Computed values

Formula  Symmetry  Method  Result
NaAs4O6Br  Pnma  r2SCAN+rVV10  out-of-plane distance between a layer's outermost nuclei 7.86 Å; lattice strain on going from bulk to free-standing monolayer -0.6 %; bulk interlayer spacing 9.34 Å; shortest distance between atoms in adjacent layers 3.22 Å
C6H4BrHgNO2  C2/c  r2SCAN+rVV10  out-of-plane distance between a layer's outermost nuclei 10.73 Å; bulk interlayer spacing 7.27 Å; shortest distance between atoms in adjacent layers 2.79 Å
MnSb4Se7  Cm  r2SCAN+rVV10  out-of-plane distance between a layer's outermost nuclei 10.18 Å; bulk interlayer spacing 12.15 Å; shortest distance between atoms in adjacent layers 3.24 Å
NaBNH5  Pbca  r2SCAN+rVV10  out-of-plane distance between a layer's outermost nuclei 6.62 Å; bulk interlayer spacing 7.07 Å; shortest distance between atoms in adjacent layers 2.19 Å